First-principles data

NaLaC₂O₆ (Pmc2₁) by GW (G0W0 from r²SCAN) => quasi-particle pole strength at the valence band top 0.79, CBM quasiparticle weight Z 0.82
RhPtBaO₆ (P312) by GW (G0W0 from HSE06) => quasi-particle pole strength at the valence band top 0.69, CBM quasiparticle weight Z 0.67
FeCuYBaO₅ (P4mm) by GW (G0W0 from HSE06) => quasi-particle pole strength at the valence band top 0.77, CBM quasiparticle weight Z 0.75